Y2Co2Ga in C2/c | DFT-r2SCAN | elastic constant C46 -1.5 GPa
Ba3In2O6 in I4/mmm, +2% (110) biaxial strain, out-of-plane dimension fixed | DFT-PBEsol | lowest zone-center optical phonon frequency (negative if imaginary) 40.63 cm⁻¹ | average high-frequency dielectric constant 4.821 | static refractive index n(0) averaged over directions 2.196
YTa(PO4)2(SO4) in Cc | DFT-r2SCAN | cell volume per atom 15.4 Å³ per atom
C5H9Cl2O3V in C2/c | r2SCAN+rVV10 | convex hull distance ΔE_hull 169 meV atom⁻¹ | crystal binding energy relative to isolated atoms 4.44 eV per atom | density ρ 1.93 g cm⁻³
Pd3Zn3Al2 in P-62m | DFT-r2SCAN | DOS at EF 0.24 per eV per atom
Mn4RhS8 in C2/m | DFT-r2SCAN | largest local moment 3.63 μB | μ_0M_s 0.00 T | magnitude of the spin polarisation P at the Fermi energy 0.00 % | energy of the lowest non-ferromagnetic order relative to the ferromagnetic state -50 meV per magnetic atom
Sr3Pt2O6 in C2/c, hole transport | HSE06 with spin–orbit coupling (remark: The holes are so heavy that they may hop rather than move in bands, which the calculation assumes) | Seebeck coefficient (1e+18 cm⁻³ doping, 900 K) 814 μV K⁻¹ | Seebeck coefficient (1e+19 cm⁻³ doping, 900 K) 615 μV K⁻¹ | Seebeck coefficient (1e+20 cm⁻³ doping, 900 K) 417 μV K⁻¹ | Seebeck coefficient (1e+21 cm⁻³ doping, 900 K) 220 μV K⁻¹
Rb4MgCdPb2 in C2/m | r2SCAN shifted to the HSE06 gap with spin–orbit coupling | long-wavelength limit of the optical refractive index n∞ 3.64 | optical permittivity ε_opt 13.3 | real refractive index (589 nm) 2.72 | static electronic birefringence 0.865 | Δn(589 nm) 1.193 | lowest photon energy with direct absorption coefficient α_dir ≥ 1 μm⁻¹ 0.58 eV
(NH4)2Mo4O13 in P-1 | r2SCAN+rVV10 | ΔHf -1.51 eV per atom
In2AlSb3 in Cm | DFT-PBEsol | cell volume per atom 32.7 Å³ per atom
YPt2Al2 in P4/nmm | DFT-r2SCAN | density of states at the Fermi level with spin-orbit coupling 0.55 per eV per atom | SOC-corrected cohesive energy 5.51 eV per atom
Ag5IO6 in R-3c | DFT-r2SCAN | me* (DOS) 0.54 mₑ | NC (300 K) 9.9e+18 per cm³ | energy difference between the first and second conduction bands 1.23 eV | hole effective mass 2.8 mₑ | effective hole mass for density of states calculations 11 mₑ | effective density of states at the valence band edge at 300 K 9.4e+20 per cm³
Li2GeSe3 in Imm2, (001) plane strained biaxially by +2% | DFT-r2SCAN | lowest zone-center optical phonon frequency (negative if imaginary) 55.22 cm⁻¹
LaMn2SiN in Cmcm | DFT-r2SCAN | root-mean-square displacement of lanthanum atoms along a at 298 K 0.069 Å | root-mean-square displacement of lanthanum atoms along b at 298 K 0.066 Å | rms displacement of La along c at 298 K 0.072 Å | root-mean-square displacement of manganese atoms along a at 298 K 0.075 Å | root-mean-square displacement of manganese atoms along b at 298 K 0.069 Å | rms displacement of Mn along c at 298 K 0.070 Å
La2MgAg3Al4 in P-4m2 | DFT-r2SCAN | L* 78 | redness (a*) 3 | b* (CIELAB color) 0.00 | chroma in the CIE L*a*b* colour space 3
YAg5Zn2 in Immm | DFT-r2SCAN | elastic constant C11 83.7 GPa | elastic constant C12 84.4 GPa | elastic constant C13 80.9 GPa | elastic constant C22 138 GPa | elastic constant C23 66.5 GPa | elastic constant C33 125 GPa
InAl4Sb5 in Imm2, hole transport | HSE06 with spin–orbit coupling | largest ratio of power factor to scattering time at 300 K 5.5 ×10¹⁰ W/(m K² s) | largest ratio of power factor to scattering time at 600 K 15 ×10¹⁰ W/(m K² s) | largest ratio of power factor to scattering time at 900 K 25 ×10¹⁰ W/(m K² s)
ZrNb3Co8 in P3m1 | DFT-r2SCAN | d ln M/d ln V 1.36 | incompressibility K 191 GPa
Ba2AsSe3Br in Pnma, K_Ba defect, crystallographic site 4c, frac. coords. [0.13, 0.25, 0.14] | r2SCAN+rVV10 with HSE06 band edges (remark: further charges may be stable) | zero-phonon line (ZPL) for electron capture at q = 0 2.12 eV | reorganization energy for electron capture by the q = 0 defect 0.45 eV | mean energy of the phonons coupled to electron capture by a center of charge 0 19 meV | Huang–Rhys factor (lower bound) for electron capture in the 0 charge state 23.9 | classical electron capture barrier for charge state 0 1.57 eV | free-to-bound emission peak (radiative electron capture, initial q = 0) 1.67 eV
Pt2TeSe3 in C2/m, holes | HSE06 with spin–orbit coupling | Seebeck coefficient (1e+18 cm⁻³ doping, 900 K) -106 μV K⁻¹ | Seebeck coefficient (1e+19 cm⁻³ doping, 900 K) -61 μV K⁻¹ | Seebeck coefficient (1e+20 cm⁻³ doping, 900 K) 184 μV K⁻¹ | Seebeck coefficient (1e+21 cm⁻³ doping, 900 K) 76 μV K⁻¹
NO2F in Cmcm, temperature: 77 | self-consistent phonons (a learned potential corrected by r2SCAN+rVV10, on DFT's structure as the potential relaxed it when warm) | SCPH static frequency of the lowest cell-doubling phonon at 77 K with an r2SCAN-corrected MLIP 24 cm⁻¹ | anharmonicity score σ^A with quantum zero-point fluctuations at 77 K from SCPH using an r2SCAN-corrected machine-learned potential 0.26 | V(77 K) from SCPH with an ML potential corrected to r²SCAN 13.31 Å³ per atom | vibrational free energy F_vib at T = 77 K (SCPH, r²SCAN-corrected ML potential) 95.9 meV atom⁻¹
C14H12N2O5S in P21 | DFT-HSE06 | theoretical Eg 3.34 eV
TiAgCu4 in F-43m | DFT-PBEsol | K0 158 GPa
Tl6SeS2 in P31m | r2SCAN+rVV10 | number of electrons in occupied 6s states per Tl atom 1.7 | thallium 6s band centre (filled states only, valence band top at zero) -4.69 eV | number of electrons in occupied 6p states per Tl atom 1.2 | number of electrons in occupied 4p states per Se atom 4.5 | selenium 4p band centre (filled states only, valence band top at zero) -1.80 eV | number of electrons in occupied 3p states per S atom 4.6
Li3BiO4 in P42/mnm | DFT-r2SCAN | shear modulus 60.7 GPa | Young's modulus (Y) 149 GPa | negative ratio of transverse to axial strain 0.23 | density ρ 6.08 g cm⁻³ | incompressibility K 88.6 GPa | universal elastic anisotropy index 1.5
KCuCl2 in R-3m, +1% biaxial strain in the (0001) plane | DFT-PBEsol | lowest zone-center optical phonon frequency (negative if imaginary) 83.61 cm⁻¹ | average high-frequency dielectric constant 2.303 | static refractive index n(0) averaged over directions 1.517 | double refraction (ne − no) 0.144
TmNiBi in F-43m, at 600 K | DFT-r2SCAN | phonon thermal conductivity (κph) 5.9 W m⁻¹ K⁻¹ | isotopically pure lattice thermal conductivity 5.9 W m⁻¹ K⁻¹ | phonon thermal conductivity for a grain size of 100 nm 4.2 W m⁻¹ K⁻¹ | thermal diffusivity α (lattice only) 3.1 mm²/s | ρc_v 1.91 MJ/(m³ K) | anharmonic phonon linewidth as a percentage of phonon frequency (weighted by heat capacity) 1.8
Na3Li3CoBr8 in R-3m | r2SCAN+U+rVV10 | average net Bader charge per Na atom 0.87 e | average net Bader charge per Li atom 0.91 e | average net Bader charge per Co atom 1.15 e | average net Bader charge per Br atom -0.81 e
YScO3 in Ibca, Zr_Y defect, Wyckoff position 8e at (0, 0.25, 0.04) | DFT-HSE06 | (+/0) CTL above the VBM 5.06 eV | (+/0) CTL below the CBM 0.58 eV | (0/-) CTL above the VBM 5.09 eV | (0/-) CTL below the CBM 0.55 eV | (-/2-) CTL above the VBM 5.51 eV | (-/2-) CTL below the CBM 0.12 eV
Rb2KVH6 in Fm-3m | DFT-r2SCAN | me* (DOS) 12 mₑ | NC (300 K) 1e+21 per cm³ | energy separation to the next conduction band of the same spin 1.72 eV | energy separation to the opposite-spin conduction band minimum 0.84 eV | effective hole mass for density of states calculations 33 mₑ | effective density of states at the valence band edge at 300 K 4.8e+21 per cm³
ScCuTe2 in P-421m | GAM | directionally averaged hole effective mass (harmonic mean) 0.343 mₑ | shear modulus (VRH average) 10.02 GPa | VRH-averaged elastic modulus E 27.50 GPa | c11 56.11 GPa | c12 28.55 GPa
V2Co2Ir in P4/mbm | DFT-r2SCAN | density ρ 11.3 g cm⁻³